First-principles data

[DFT (r2SCAN)] Ti4Al3 in #191: color coordinate L* = 80, a* coordinate in CIELAB color space = -2, b* coordinate in CIELAB colour space = 5, chroma C* = 6
[r²SCAN+rVV10] amorphous B-Si-Zr-O (cation ratio B:Si:Zr = 46:31:23) (remark: a learned potential made the glass): c_v (harmonic, 500 K) = 0.849 J/g·K, c_v (harmonic, 600 K) = 0.907 J/g·K
[r²SCAN + SOC] sillimanite (Al2SiO5) in Pnma, holes: S (600 K, doping 1e+18 cm⁻³) = 807 μV/K, S (600 K, doping 1e+19 cm⁻³) = 608 μV/K, S (600 K, doping 1e+20 cm⁻³) = 410 μV/K, S (600 K, doping 1e+21 cm⁻³) = 216 μV/K
[BEEF-vdW] Sm3InO in #221: DOS near E_F (about ±0.2 eV) = 4.191 states/eV per atom, spin polarisation near the Fermi level = 77.56 %, maximum site-projected spin moment = 5.577 μ_B
[hybrid DFT (HSE06)] Hf4C3N in #221: DOS near E_F (about ±0.2 eV) = 0.129 states/eV per atom
[DFT (r2SCAN)] AgCu2PSe4(110) slab in #121, outermost layer Se, subsurface 2 Cu, from the bulk band edges: conduction band minimum below the vacuum level = 5.15 eV
[r²SCAN+rVV10] Ca3Te2Se in #71: band-gap shift per unit pressure = -63.6 meV/GPa, calculated derivative of the band gap with respect to ln V = 2.85 eV, calculated hydrostatic deformation potential of the lowest direct gap (dE/d ln V) = 1.55 eV, bulk modulus under hydrostatic loading = 44.9 GPa
[DFT (r2SCAN)] Ca2IrCu3Ga4 in #115: n(Ir 5d) per atom summed over filled states = 8.2, iridium 5d band centre (filled states only, Fermi level at zero) = -2.69 eV, n(Cu 3d) per atom summed over filled states = 9.7, copper 3d band centre (filled states only, Fermi level at zero) = -3.38 eV, n(Ga 4s) per atom summed over filled states = 1.3, gallium 4s band centre (filled states only, Fermi level at zero) = -6.52 eV
[r²SCAN+rVV10] K2UPuTe4 in #10: local magnetic moment on U = 2.69 μ_B, local magnetic moment on Pu = 5.08 μ_B
[r²SCAN+rVV10] Ba6PN in #12: geometric thickness of one layer (without vdW radii) = 3.95 angstrom, centre-to-centre layer separation in the crystal = 6.88 angstrom, closest interlayer contact distance = 4.56 angstrom
[DFT (PBEsol)] CuAlF5 in Immm: net magnetic moment μ = 0.14 μB/atom
[r²SCAN + SOC] ZnSnF6 in R-3, holes: S (600 K, doping 1e+18 cm⁻³) = 842 μV/K, S (600 K, doping 1e+19 cm⁻³) = 644 μV/K, S (600 K, doping 1e+20 cm⁻³) = 445 μV/K, S (600 K, doping 1e+21 cm⁻³) = 245 μV/K
[DFT (r2SCAN)] Y3Ni2PdIn3 in #189: closest Pd–In contact distance = 2.76 angstrom, closest Ni–In contact distance = 2.79 angstrom, closest Y–Ni contact distance = 2.97 angstrom
[PET-OMAD-S (machine-learned potential)] Ga5NP3As in #44: Hill-averaged shear modulus G_H = 48.70 GPa, modulus of elasticity (Hill average) = 123.2 GPa, VRH Poisson's ratio = 0.265, Vickers hardness H_V from an empirical formula = 7.353 GPa, polycrystalline P-wave velocity = 5.656 km s⁻¹, transverse acoustic velocity v_T in polycrystalline form = 3.198 km s⁻¹
[hybrid DFT (HSE06)] zinc-blende GaP in F-43m, S on P's site next to Te on P's site: metastable (2+/1+) thermodynamic transition level above the valence band edge = 1.92 eV, metastable (2+/1+) thermodynamic transition level below the conduction band edge = 0.32 eV
[HSE06 + SOC] AuSn2As3 in #9: intrinsic thermopower along the most conductive direction at room temperature = 20 μV/K, intrinsic thermopower along the most conductive direction at 600 K = 3 μV/K, intrinsic thermopower along the most conductive direction at 900 K = -8 μV/K, thermopower S at room temperature (undoped, direction of second-highest electrical conductivity) = -73 μV/K, thermopower S at 600 K (undoped, direction of second-highest electrical conductivity) = -93 μV/K, thermopower S at 900 K (undoped, direction of second-highest electrical conductivity) = -95 μV/K